Computed values

formula, space group, case, functional, remark, result
Cd2Pb2SSe3, Pm, -, PET-MAD-S 1.6 (machine-learned potential), -, volume per atom 25.4 A^3/atom
Sr2GeSi2, C2/m, -, DFT-HSE06, -, calculated band gap 0.00 eV
Y4ZnGa3, Pmm2, -, DFT-r2SCAN, -, formation energy per atom -0.65 eV/atom
Ca2NI, P6_3/mmc, "(10-10) biaxial strain, ε = +2%", r²SCAN+D3(BJ)-ATM, without LO-TO splitting, highest-frequency Γ mode without LO–TO splitting 468 cm-1
Zr2(AsO4)2(SO4), Cc, -, DFT-r2SCAN, -, maximum Pockels coefficient r_max 1.35 pm/V; largest EO figure of merit n³r 6.63 pm/V; maximum electro-optic figure of merit n³r/ε (ε along the field) 0.74 pm/V
InZn3Zr5, P6_3/mcm, -, DFT-r2SCAN, -, unsigned quadrupole coupling constant (QCC) of In 81.4 MHz; maximum indium nuclear quadrupole resonance (NQR) frequency 13.6 MHz
TiBa3S5, I4/mcm, Al-on-Ti substitution (Al_Ti), r²SCAN+rVV10 with HSE06 band edges, further charges may be stable, charge-state transition level (0/-) referenced to the VBM 0.22 eV; charge-state transition level (0/-) under the CBM 1.98 eV
N4H16P4O12, Cmce, -, diffusion Monte Carlo on cohesion (with LDA's fixed nodes), -, DMC cohesive energy 4.25 eV/atom
Mn2O5P, C2/c, -, r²SCAN+U, -, maximum local spin magnetic moment μ_spin within a sphere 4.13 μ_B; energy of the most stable non-altermagnetic spin configuration with respect to the most stable altermagnetic one -14 meV per magnetic atom
ordered MgIn0.5Ga4.5, P4/mmm, -, DFT-r2SCAN, -, volume per atom 18.6 A^3/atom
BaAsO3, P1, -, r²SCAN shifted to the HSE06 gap, -, RI (long-wavelength limit) 1.77; ion-clamped dielectric constant 3.12; index of refraction at 589 nm 1.79; birefringence Δn at long wavelengths 0.065; 589 nm birefringence 0.070; Vd 39
WZn2MgN4, I-42m, -, DFT-r2SCAN, signs depend on the cell's orientation, ionic contribution to the Pockels coefficient r63 0.53 pm/V; ionic contribution to the Pockels coefficient r41 0.29 pm/V